Calculated properties

Ca1 O6 Sc2 Sn1 (R3) was studied in GGA-PBEsol, where its cell volume (hexagonal axes) equals 369.6 Å³, its number of formula units Z equals 3 and its volume per atom equals 12.32 Å³. Within r²SCAN, Cu1 Rb1 S4 (C2/c) is found to have a cell volume (24 atoms) of 606.5 Å³. Within r²SCAN, In5P3As2 (C2) is found to have a cell volume of 535.6 Å³ and a number of formula units Z of 2. Co2 Pd1 Sn4 (R-3m) was studied in r2SCAN-L, where its cell volume (hexagonal axes, Z = 3) equals 401.4 Å³. Nd2Nb3Si4 (Pnma) was studied in r²SCAN, where its cell volume equals 685.4 Å³ and its number of formula units Z equals 4. Within MACE-MPA-0 (machine-learned potential), Mn2BiSb3 (Fmm2) is found to have a cell volume of 522.7 Å³ and a number of atoms in the cell of 24. Li1 Se8 (C2/m) was studied in HSE06+D3(BJ), where its cell volume (18 atoms) equals 423.5 Å³. HfZrPtTe6 (Cm) was studied in r2SCAN+rVV10, where its cell volume equals 534.0 Å³ and its number of formula units Z equals 2. H1 N1 Sr1 (Cmcm) was studied in r²SCAN, where its cell volume equals 179.9 Å³ and its number of formula units Z equals 4. Bi1 O8 Pa1 Si2 (I-4m2) was studied in r²SCAN, where its cell volume (24 atoms) equals 306.7 Å³. Ga1 Ge1 Nb4 (P4/mcc) was studied in r²SCAN, where its cell volume (12 atoms) equals 204.4 Å³. Within HSE, LiScS2 (R-3m) is found to have a cell volume (hexagonal axes, Z = 3) of 213.4 Å³. BiSb3S2Te4 (R3m) was studied in PBE+D3(BJ), where its cell volume (hexagonal axes) equals 872.0 Å³ and its number of atoms in the cell equals 30. Within SOGGA11, Ca1 Hf1 Ir1 (P4/nmm) is found to have a cell volume of 154.4 Å³, a number of atoms in the cell of 6 and a volume per atom of 25.74 Å³. Within SevenNet-0 (machine-learned potential), cubic SrZrO<sub>3</sub> is found to have a cell volume of 73.96 Å³ and a number of atoms in the cell of 5. O4 Ti1 Zr1 (Cmmm) was studied in MACE-MPA-0 (machine-learned potential), where its cell volume equals 143.8 Å³ and its number of atoms in the cell equals 12.